{"formula": "amorphous Si4O5N2", "case": "H on O's site, mean over sites", "xc": "hybrid DFT (HSE06)", "remark": "this method failed its lab check in oxides; a learned potential made the glass; HSE06 spreads holes too much in silica", "(0/+1) CTL above the VBM [eV]": 2.69, "(0/+1) CTL below the CBM [eV]": 2.76, "(-1/0) CTL above the VBM [eV]": 3.06, "(-1/0) CTL below the CBM [eV]": 2.39, "(-1/+1) CTL above the VBM [eV]": 2.88, "(-1/+1) CTL below the CBM [eV]": 2.58}
{"formula": "Li2InAsI6", "sg": "R-3", "xc": "DFT-PBEsol", "ρ [g/cm3]": 4.563, "average nearest-neighbor distance ⟨d_NN⟩ [Å]": 2.922, "cell length a [Å]": 7.225, "cell length c [Å]": 23.31, "In-site bond length averaged over the 6 nearest neighbours [Å]": 3.329}